DFT results

Within DFT-PBEsol, hexagonal NiSn [#194] (in the PtSn lattice) (remark: without LO-TO splitting) is found to have a highest-frequency Γ mode without LO–TO splitting of 148 1/cm.